Calculated properties

crystal, space group, system, functional, conduction-band conductivity mass m*σ based on HSE06 band energies [m_e]
Al5As3Se3, Cm, carriers: both, a thermal average over PBEsol's bands (fitted to HSE06's), 0.381